First-principles data

## ZrSc5C3 (space group Cm)
PET-OMat-S (machine-learned potential) results
mean atomic volume: 17.7 Å³ per atom

## Ca4Ni2CuC5 (space group C2/m)
r²SCAN results
mean atomic volume: 15.8 Å³ per atom

## FrRaP (space group Pnma)
r2SCAN+rVV10 results
heat of formation: -0.79 eV/atom

## NaAt·2H2O (space group P-1)
r2SCAN+rVV10 results
heat of formation: -1.12 eV/atom

## Tl2OsCl6 (thallium hexachloroosmate) (space group C2/m)
r2SCAN+rVV10 results
electron DOS effective mass: 4.1 mₑ
300 K effective density of conduction-band states NC: 2.1e+20 per cm³
splitting between the lowest CB and the next like-spin CB: 0.04 eV
hole mass: 4.3 mₑ
hole DOS effective mass: 6.0 mₑ
Nv at room temperature: 3.7e+20 per cm³

## CuUCl6 (space group Cm)
r2SCAN+rVV10 results
net magnetic moment μ: 0.00 μB per atom

## TiSnF6 (space group C2/c)
r²SCAN results
C11: 48.5 GPa
C12: 1.0 GPa
C13: 3.0 GPa
C22: 38.5 GPa
C23: 13.0 GPa
C33: 29.6 GPa

## amorphous carbon-hydrogen (93 at.% C and 7 at.% H, mass density 2.408 g cm⁻³)
r2SCAN+rVV10 results
remark: a learned potential made the glass
Cahill–Pohl κ_min at room temperature: 1.9 W m-1 K-1
high-temperature amorphous limit of thermal conductivity (Cahill–Pohl): 3.9 W m-1 K-1
longitudinal sound velocity: 12.6 km/s
transverse sound speed cT: 7.24 km/s

## Y2Ru2Al (space group Immm)
r²SCAN results
dω/dP of the highest-frequency phonon: 6.6 cm-1/GPa
Grüneisen parameter of the highest-frequency mode: 2.28
minimum phonon Gruneisen parameter with a low-frequency cutoff of 50 cm-1: -0.6
K: 110 GPa

## Hf4VGa3 (space group I4/mcm), (101) surface, 11.6 Å film
r²SCAN results
average nearest-neighbor distance: 2.671 Å
slab thickness d between the centres of the outermost atoms: 10.52 Å
shortest interatomic distance d_min: 2.355 Å

## R-3m NaN3(11-20) on Cmcm CsCuO(110)
r2SCAN+rVV10 with HSE06 band edges results
band offset VBM(NaN3) − VBM(CsCuO): -2.30 eV
band offset CBM(NaN3) − CBM(CsCuO): 0.751 eV

## Nb5Rh6Pd (space group Immm)
r²SCAN results
electronic density of states at the Fermi level N(EF): 0.89 per eV per atom

## Zr3Co2Au3 (space group P-62m)
r2SCAN + SOC results
orbital contribution to the Co magnetic moment with spins oriented along the a axis: 0.034 Bohr magnetons

## CaAlCrO4 (space group Pnma)
r²SCAN results
heat of formation: -3.00 eV/atom

## BaNi3Au2 (space group P6/mmm)
r²SCAN results
interband part of Im ε(ω) at a photon energy of 3 eV: 11
interband part of Im ε(ω) at a photon energy of 5 eV: 4.9

## KNOF2 (space group Pnma), (100) surface, ending in 2 F over K
r²SCAN results
surface relaxation Δz of the outer F atoms (relative to the slab center, outward positive): -0.19 Å

## BaCuScTe2S (space group Cmcm)
r2SCAN+rVV10 results
C44: 36.5 GPa
C55: 28.3 GPa
C66: 37.3 GPa

## KNa2MnS4 (space group I-42m)
r2SCAN+rVV10 results
energy separation to the next valence band of the same spin: 0.07 eV

## ScAu (space group Pnma)
r²SCAN results
Sc 3d projected DOS at the Fermi level (states/eV per Sc atom): 1.11
Au 5d projected DOS at the Fermi level (states/eV per Au atom): 0.056

## Hg4BeSe5 (space group I-4), interstitial Be
r2SCAN+rVV10 with HSE06 band edges results
remark: further charges may be stable
charge-state transition level (2+/+) referenced to the VBM: 0.61 eV
charge-state transition level (2+/+) under the CBM: 0.01 eV
charge-state transition level (+/0) referenced to the VBM: 0.62 eV
charge-state transition level (+/0) under the CBM: 0.00 eV

## CdTe (110) (F-43m) with an AgGaTe2 (101) (I-42d) overlayer
r2SCAN+rVV10 with HSE06 band edges results
band offset VBM(AgGaTe2) − VBM(CdTe): 0.259 eV
band offset CBM(AgGaTe2) − CBM(CdTe): 0.0263 eV

## GeGaAsS (space group P3m1)
PET-OMAD-S+D3(BJ) (machine-learned potential) results
min. optical phonon freq. at Γ (imag. as negative): 55.10 cm⁻¹

## CaCo2Ga3 (space group Cmcm), (110) surface, ending in half a plane of Ga over half a plane of Ga and Ca
r²SCAN results
on-site magnetic moment μ of the outermost Co atoms: 1.57 Bohr magnetons

## Ca2CoIr2 (space group Immm)
r²SCAN results
Ca-site Vzz: -3.66 ×10²¹ V/m²
calcium electric field gradient (EFG) asymmetry parameter: 0.68
magnitude of CQ(Ca): 3.61 MHz
Ca NQR frequency ν_NQR (highest line): 0.737 MHz
Co-site Vzz: 1.63 ×10²¹ V/m²